HfZrO$_4$ (Pc), gallium–vacancy complex (GaHf–VO), an ordered alloy by r²SCAN -> (+1/+2) defect level above the top of the valence band -0.13 eV, (-1/+1) defect level above the top of the valence band 2.95 eV, (-2/-1) defect level above the top of the valence band 4.27 eV, (-3/-2) defect level above the top of the valence band 4.37 eV